DFT results

Cs2GeCl5Br(100) surface (space group I4mm, No. 107), 14.7 Å slab
functional: PBEsol
surface energy: 0.11 J/m²

TaRh2(001) surface (space group Cmcm, No. 63), 9.7 Å slab
functional: PET-MAD-S 1.6 (machine-learned potential)
surface energy: 2.65 J/m²